{"formula": "Ca2AuN", "sg": "R-3m, rhombohedral", "xc": "r²SCAN", "energy above hull [meV/atom]": 18, "cohesive energy [eV/atom]": 4.00, "density [g/cm³]": 6.00, "formation energy with spin-orbit coupling [eV/atom]": -0.877}
{"formula": "Sr2Hg(BO3)2", "sg": "C2/m, monoclinic", "xc": "r²SCAN", "energy above hull [meV/atom]": 46, "cohesive energy [eV/atom]": 5.55, "density [g/cm³]": 5.83, "formation energy with spin-orbit coupling [eV/atom]": -2.503}
{"formula": "PbZnIn2O6", "sg": "R3, rhombohedral", "xc": "r²SCAN", "energy above hull [meV/atom]": 33, "cohesive energy [eV/atom]": 4.12, "density [g/cm³]": 7.91, "formation energy with spin-orbit coupling [eV/atom]": -1.484}
{"formula": "Sr4N2Cl5", "sg": "Immm, orthorhombic", "xc": "r2SCAN+rVV10", "energy above hull [meV/atom]": 33, "cohesive energy [eV/atom]": 4.41, "density [g/cm³]": 3.45}
{"formula": "indium(III) telluride", "sg": "I4_1md, tetragonal", "xc": "r2SCAN+rVV10", "energy above hull [meV/atom]": 39, "cohesive energy [eV/atom]": 2.94, "density [g/cm³]": 5.03, "formation energy with spin-orbit coupling [eV/atom]": -0.377, "lab value": "In2Te3 (F-43m): cohesive energy = 2.72 eV per atom (heats of formation), formation enthalpy = -191.7 kJ/mol; In2Te3 (sphalerite, F-43m): density = 5.8 g/cm³ (high-temperature form)"}
{"formula": "RbHgInBr4", "sg": "C2/m, monoclinic", "xc": "r2SCAN+rVV10", "energy above hull [meV/atom]": 82, "cohesive energy [eV/atom]": 2.54, "density [g/cm³]": 4.58, "formation energy with spin-orbit coupling [eV/atom]": -1.077}
{"formula": "ScRuSbO6", "sg": "P4_2nm, tetragonal", "xc": "r²SCAN", "energy above hull [meV/atom]": 39, "cohesive energy [eV/atom]": 5.39, "density [g/cm³]": 5.86, "formation energy with spin-orbit coupling [eV/atom]": -2.059}
{"formula": "SiOCl2", "sg": "P-1, triclinic", "xc": "r2SCAN+rVV10", "energy above hull [meV/atom]": 38, "cohesive energy [eV/atom]": 4.62, "density [g/cm³]": 2.08}
{"formula": "ScGe2TaO8", "sg": "I-4m2", "xc": "r²SCAN", "energy above hull [meV/atom]": 76, "cohesive energy [eV/atom]": 6.11, "density [g/cm³]": 6.18, "formation energy with spin-orbit coupling [eV/atom]": -2.571}
{"formula": "VSi2O6", "sg": "C2/c, monoclinic", "xc": "r2SCAN+U", "energy above hull [meV/atom]": 62, "density [g/cm³]": 3.30}
{"formula": "RbIrSbO6", "sg": "P312, trigonal", "xc": "r²SCAN", "energy above hull [meV/atom]": 59, "cohesive energy [eV/atom]": 4.30, "density [g/cm³]": 5.42, "formation energy with spin-orbit coupling [eV/atom]": -1.249}
{"formula": "Ba3ZnPu2O9", "sg": "P-3m1, trigonal", "xc": "r²SCAN", "energy above hull [meV/atom]": 10, "cohesive energy [eV/atom]": 5.59, "density [g/cm³]": 8.01, "formation energy with spin-orbit coupling [eV/atom]": -2.994}
{"formula": "Bi3FeO7", "sg": "P2_1, monoclinic", "xc": "r2SCAN+U", "energy above hull [meV/atom]": 63, "density [g/cm³]": 8.61, "formation energy with spin-orbit coupling [eV/atom]": -1.169}
{"formula": "Ca2NbWO6", "sg": "P21/c", "xc": "r2SCAN+U", "energy above hull [meV/atom]": 63, "density [g/cm³]": 6.14}
{"formula": "γ-SnF2", "sg": "P41212", "xc": "r²SCAN", "energy above hull [meV/atom]": 8, "cohesive energy [eV/atom]": 4.07, "density [g/cm³]": 4.74, "formation energy with spin-orbit coupling [eV/atom]": -2.387, "lab value": "SnF2 (C2/c): cohesive energy = 3.81 eV per atom (heats of formation), formation enthalpy = -648.5 kJ/mol (298.15 K); SnF2 (monoclinic, C2/c): density = 4.85 g/cm³"}
{"formula": "KLiNpBr5", "sg": "C2/c, monoclinic", "xc": "r2SCAN+U", "energy above hull [meV/atom]": 45, "density [g/cm³]": 3.96}